DFT results

CuPt2Cr (space group P4/mmm, #123) was studied in r2SCAN meta-GGA, where its conventional cell volume equals 55.88 Å³ and its number of formula units Z equals 1.